DFT results

Crystal & Space group & Functional & Mean interband ε″ (800–2500 nm) \\
\hline
Ca2CuGa7 & P-4m2 & r²SCAN & 27 \\